CrFeMnSe4 (space group P4_122) / r2SCAN / shortest Mn–Se distance 2.46 Å / shortest Cr–Se distance 2.55 Å / shortest Fe–Se distance 2.57 Å
KRhO3 (space group R-3) / r2SCAN / shortest Rh–O distance 1.95 Å / shortest K–O distance 2.55 Å
Fe2Ca11N10 (space group Cm) / r2SCAN / shortest Fe–N distance 1.71 Å / shortest Ca–N distance 2.29 Å
Fe4HfP12 (space group Im-3) / r2SCAN / shortest Fe–P distance 2.21 Å / shortest Hf–P distance 2.91 Å
CrAg3F7 (space group Cm) / r2SCAN+U / shortest Cr–F distance 1.89 Å / shortest Ag–F distance 2.11 Å
ReCr2O6 (space group P4_2/mnm) / r2SCAN+U / shortest Re–O distance 1.90 Å / shortest Cr–O distance 1.97 Å
ZrKCsSe3 (space group C2/c) / r2SCAN+rVV10 / shortest Zr–Se distance 2.50 Å / shortest K–Se distance 3.12 Å / shortest Cs–Se distance 3.67 Å
Bi3Sr5Br (space group P6_3/mcm) / r2SCAN+rVV10 / shortest Sr–Br distance 3.17 Å / shortest Sr–Bi distance 3.36 Å
Ga3Zn4AuY2 (space group P-4m2) / r2SCAN / shortest Zn–Ga distance 2.38 Å / shortest Au–Zn distance 2.55 Å / shortest Y–Ga distance 3.15 Å
hafnium(IV) sulfide (HfS2) (space group P2_1/m) / r2SCAN / shortest Hf–S distance 2.53 Å
EuCl2F (space group C2/c) / r2SCAN / shortest Eu–F distance 2.22 Å / shortest Eu–Cl distance 2.84 Å
Au3PdHf2 (space group P4mm) / r2SCAN / shortest Hf–Au distance 2.82 Å / shortest Pd–Au distance 2.84 Å
tetragonal dialuminum trisulfide / r2SCAN / shortest Al–S distance 2.27 Å
In7Ir5 (space group I4mm) / r2SCAN / shortest Ir–In distance 2.62 Å / d_NN(Ir–Ir) 2.71 Å
EuCaBaSb2 (space group Cmc2_1) / r2SCAN+rVV10 / shortest Ca–Sb distance 3.01 Å / shortest Eu–Sb distance 3.35 Å / shortest Ba–Sb distance 3.60 Å
Ag3PtTi8 (space group P4/mmm) / r2SCAN / shortest Ti–Pt distance 2.73 Å / d_NN(Ti–Ti) 2.79 Å / shortest Ti–Ag distance 2.89 Å
Sn2Ag6Ca (space group P4/mmm) / r2SCAN / shortest Ag–Sn distance 2.76 Å / d_NN(Ag–Ag) 2.85 Å / shortest Ca–Sn distance 3.52 Å
La2TaIr3Si4 (space group P-4m2) / r2SCAN / shortest Ir–Si distance 2.43 Å / shortest Ta–Si distance 2.58 Å / shortest La–Si distance 3.19 Å
Au8Pd3Mn4 (space group P4/mmm) / r2SCAN / d_NN(Au–Au) 2.77 Å / shortest Mn–Pd distance 2.79 Å
YbPSe4 (space group P-1) / r2SCAN+rVV10 / shortest P–Se distance 2.19 Å / shortest Yb–Se distance 2.84 Å
ZnAg5Mg (space group P4/mmm) / r2SCAN / shortest Ag–Zn distance 2.61 Å / d_NN(Ag–Ag) 2.91 Å / shortest Mg–Ag distance 2.91 Å
InPdBa6 (space group C2/m) / r2SCAN+rVV10 / shortest Ba–Pd distance 3.12 Å / shortest Ba–In distance 3.48 Å
In4ZrSc5 (space group P4/mmm) / r2SCAN / shortest Sc–In distance 3.12 Å / d_NN(Zr–Zr) 3.20 Å
Ca5As3 (space group P6_3/mcm) / r2SCAN+rVV10 / shortest Ca–As distance 2.90 Å
CoCu2SeO6 (space group P-1) / r2SCAN+U / shortest Se–O distance 1.75 Å / shortest Cu–O distance 1.91 Å / shortest Co–O distance 2.00 Å
Ni3Rh3Pt2 (space group Pmmm) / r2SCAN / shortest Ni–Pt distance 2.61 Å / shortest Ni–Rh distance 2.63 Å / d_NN(Rh–Rh) 2.63 Å
InLiCl4 (space group C2/m) / r2SCAN+rVV10 / shortest In–Cl distance 2.44 Å / shortest Li–Cl distance 2.55 Å
C16H20CoMo6N6O22 (space group P-1) / r2SCAN+rVV10 / shortest O–H distance 0.97 Å / shortest N–H distance 1.02 Å / shortest C–H distance 1.08 Å / shortest C–N distance 1.34 Å / d_NN(N–N) 1.34 Å / d_NN(C–C) 1.37 Å
Al4CuMg (space group Cmcm) / r2SCAN / shortest Cu–Al distance 2.44 Å / d_NN(Al–Al) 2.70 Å / shortest Mg–Cu distance 2.79 Å
AgPd4La2As3 (space group P-4m2) / r2SCAN / shortest Pd–As distance 2.43 Å / shortest Pd–Ag distance 2.60 Å / shortest La–As distance 3.30 Å
Zn9PdRh2 (space group P4/mmm) / r2SCAN / shortest Rh–Zn distance 2.64 Å / d_NN(Zn–Zn) 2.65 Å / shortest Pd–Zn distance 2.67 Å
Ag2MgSrGe (space group Imm2) / r2SCAN / shortest Ag–Ge distance 2.59 Å / shortest Mg–Ge distance 2.69 Å / shortest Sr–Ge distance 3.39 Å